1. AlGaInN3 in P3m1, trigonal, (0001)-plane biaxial strain: -1.6%: HSE06@PBE computed smallest direct gap 1.914 eV
2. CuNa5O2S in P4/mmm, tetragonal: DFT (r2SCAN) electronic permittivity 3.20, lowest optical vibration 90 cm⁻¹, highest vibration at Γ, with the longitudinal shift 719 cm⁻¹, frequency of Na in step with its own copies 200 cm⁻¹
3. O3Sb2 in Cmc21, orthorhombic: r²SCAN+D4 formation energy -1.42 eV/atom [observed: Sb4O6 (cubic, Fd-3m): formation enthalpy = -1440.6 kJ/mol (298 K)]
4. KMn2P2 in I4/mmm, tetragonal: hybrid DFT (HSE06) largest atomic moment 3.99 μB, magnetisation 0.00 T, lead of parallel spins over the best other order -156 meV per magnetic atom
5. AsRhTh in P63mc, hexagonal: DFT (PBE) density 10.80 g/cm³, energy above competing phases -125 meV/atom, cohesive energy 6.18 eV/atom, states at Fermi level 0.17 per eV per atom
6. ordered In0.5Ga0.5P in Pmn21, orthorhombic, (001)-plane biaxial strain: -1.5%: DFT (PBE) longest distance from In to its first shell of neighbours 2.566 Å, strain normal to the (001) plane 1.407 %
7. Hf6N8NbV in P2/m, monoclinic: DFT (r2SCAN) magnetic moment 0.07 μB/atom
8. Ca4GaNaO6 in C2/m, monoclinic: DFT (r2SCAN) volume 12.6 Å³/atom
9. Lu2O8PV in I-4m2, tetragonal: DFT (PBEsol) static dielectric constant 10.5
10. CoH7Mn2 in C2, monoclinic: DFT (r2SCAN) volume 7.9 Å³/atom
11. C3HfTa2 in P-3m1, trigonal: DFT (PBE) density of states within about 0.2 eV of the Fermi level 0.267 states/eV per atom
12. Cs2EuCdSb2 in Pmc21: r²SCAN+rVV10 shear modulus 15.5 GPa, Young's modulus 38 GPa
13. Cs2H4Pd in P42/mnm, tetragonal: DFT (r2SCAN) computed band gap 3.21 eV
14. Fe3O6U in R-3, rhombohedral: r²SCAN+rVV10 formation energy -2.17 eV/atom
15. NV⁻ in 3C-SiC (cap: Ge+Ge, back: C) at strain ε = (−2, −2, −0.5)%: ΔSCF r²SCAN with Berry-phase dipoles Stark dipole along z 1.09 D
16. ordered Hf0.75Zr0.25NiSn in P-43m, cubic: PET-OMAD-S (machine-learned potential) shear modulus (Hill average) 70.33 GPa, Young's modulus (Hill average) 177.6 GPa, highest zone-centre vibration of the computed cell 236.0 cm⁻¹, energy of mixing from HfNiSn and ZrNiSn in the F-43m structure -0.446 meV/atom, Poisson's ratio (Hill average) 0.263, longitudinal speed of sound in a polycrystal 4.668 km/s